NiRh14Al [P4/mmm] was studied in DFT-r2SCAN, where its d_NN(Ni–Rh) equals 2.67 Å, its nearest-neighbour spacing d(Rh–Rh) equals 2.67 Å and its d_NN(Rh–Al) equals 2.68 Å. AuZnSb [F4̄3m] was studied in DFT-r2SCAN, where its d_NN(Au–Sb) equals 2.76 Å and its d_NN(Au–Zn) equals 2.76 Å. Li₂AgSbBr₆ [R3] was studied in r2SCAN+rVV10, where its d_NN(Li–Br) equals 2.63 Å, its d_NN(Ag–Br) equals 2.78 Å and its d_NN(Sb–Br) equals 2.79 Å. Within DFT-r2SCAN, BaPt₂In₅ [Immm] is found to have a d_NN(Pt–In) of 2.62 Å and a d_NN(Ba–Pt) of 3.65 Å. Ti₄NbGa₃ [I4/mmm] was studied in DFT-r2SCAN, where its d_NN(Ti–Ga) equals 2.70 Å and its d_NN(Ti–Nb) equals 2.75 Å. MoRh2Al8 [Immm] was studied in DFT-r2SCAN, where its d_NN(Rh–Al) equals 2.58 Å and its d_NN(Mo–Al) equals 2.61 Å. AgCuAlF₆ [C2/c] was studied in r2SCAN+U, where its d_NN(Al–F) equals 1.80 Å, its d_NN(Cu–F) equals 1.91 Å and its d_NN(Ag–F) equals 2.43 Å. Within r2SCAN+U, CaMg₁₄TiO₁₆ [P4/mmm] is found to have a d_NN(Mg–O) of 2.02 Å, a d_NN(Ca–O) of 2.14 Å and a d_NN(Ti–O) of 2.14 Å.